DFT results

When ordered CdSe0.8S0.2 (No. 44) is calculated with r2SCAN+rVV10, the cell volume (20 atoms) is 553.6 Å³ and the volume per atom is 27.68 Å³.

When BaI4 (No. 2) is calculated with r2SCAN+rVV10, the unit cell volume (Z = 2) is 432.4 Å³.

When YAu2ZnAl (No. 119) is calculated with r2SCAN, the unit cell volume is 194.2 Å³ and the number of formula units Z is 2.

We ran HSE06 on Au2HgSiS3Te (No. 8) and found that its cell volume V (16 atoms) is 422.8 Å³.

When Ba2ZnF6 (P-3m1) is calculated with SevenNet-0 (machine-learned potential), the unit cell volume (9 atoms) is 138.0 Å³.

We ran r2SCAN on WN (No. 186) and found that its cell volume V is 46.73 Å³ and its number of atoms in the cell is 4.

When kesterite Cu2ZnSnSe4 (No. 82) is calculated with PBEsol, the conventional cell volume (Z = 2) is 368.2 Å³.

When Pt2CoPdNi4Si4 (No. 38) is calculated with PBEsol, the cell volume V is 290.6 Å³ and the number of atoms in the cell is 24.

When La2Ni8PtSi (No. 71) is calculated with SevenNet-0 (machine-learned potential), the unit cell volume (Z = 2) is 354.6 Å³ and the volume per atom is 14.78 Å³.

We ran mBEEF on Sc2AsSe (No. 12) and found that its cell volume (8 atoms) is 166.0 Å³.

When Ti2HfCN2 (No. 44) is calculated with PBEsol, the cell volume is 123.5 Å³ and the number of atoms in the cell is 12.

We ran PBE on MnGeS2 (No. 12) and found that its unit-cell volume (Z = 2) is 148.9 Å³.

When Al2TeSe2 (No. 1) is calculated with r2SCAN, the unit-cell volume (Z = 2) is 277.9 Å³.

When LiGaGe3 (No. 26) is calculated with r2SCAN, the cell volume (Z = 2) is 195.5 Å³.

We ran r2SCAN on HfWIr2Si2 (No. 31) and found that its unit cell volume (12 atoms) is 177.5 Å³.

When TiGeTe4 (No. 36) is calculated with rVV10, the volume of the conventional unit cell is 704.4 Å³ and the number of atoms in the cell is 24.

We ran r2SCAN on NaTcO3 (No. 62) and found that its unit-cell volume (Z = 4) is 219.4 Å³.

We ran PBE on Ti4CN (No. 12) and found that its volume of the unit cell (24 atoms) is 313.5 Å³.

We ran HSE06 on ordered FeAl1.5Ga0.5 (No. 227) and found that its unit cell volume (96 atoms) is 1260 Å³.

When γ-TeO2 (No. 19) is calculated with r2SCAN, the volume of the unit cell is 190.1 Å³ and the number of formula units Z is 4.

When Sb4TeSe5 (Cm) is calculated with BEEF-vdW, the unit cell volume is 613.8 Å³ and the number of formula units Z is 2.

We ran r2SCAN on La2Co2Ru (No. 12) and found that its unit cell volume is 222.4 Å³ and its number of formula units Z is 2.

We ran r2SCAN+rVV10 on VP2O7 (P21) and found that its conventional cell volume is 246.4 Å³ and its number of formula units Z is 2.

We ran PBEsol on Sr4Ca2SSe3Te2 (C2/m) and found that its conventional cell volume is 720.5 Å³ and its number of formula units Z is 2.

We ran rev-vdW-DF2 on W2ReS6 (No. 8) and found that its unit cell volume is 318.9 Å³ and its number of atoms in the cell is 18.

We ran RPBE on MgHg4Se2Te3 (No. 119) and found that its volume of the unit cell (20 atoms) is 693.9 Å³ and its volume per atom is 34.70 Å³.

When LuBiO4 (No. 13) is calculated with PET-OMat-S+D3(BJ) (machine-learned potential), the unit cell volume (12 atoms) is 152.0 Å³.

When Ba2ScCrN4 (No. 2) is calculated with r2SCAN, the volume of the unit cell (Z = 10) is 1349 Å³ and the volume per atom is 16.86 Å³.

When MgGa2O4 (No. 160) is calculated with PBEsol, the cell volume V (hexagonal axes, 42 atoms) is 433.7 Å³.

When Sr3HfO5 (No. 26) is calculated with r2SCAN, the volume of the unit cell (72 atoms) is 1153 Å³ and the volume per atom is 16.02 Å³.

When Li2ZnSnSe4 (No. 7) is calculated with HSE06, the unit-cell volume (16 atoms) is 397.8 Å³.

We ran r2SCAN on TiFe14Al (No. 65) and found that its cell volume V is 384.3 Å³, its number of atoms in the cell is 32 and its volume per atom is 12.01 Å³.